Computed values

Ba2MgAl2As4 in C2/m, #12 | DFT-r2SCAN | average Mg-site bond length (10 nearest neighbors): 3.120 Å